Computed values

| Compound | Theory | Unit cell volume [Å³] | Number of atoms in the cell |
|---|---|---|---|
| w-InN | PW91 | 64.27 | 4 |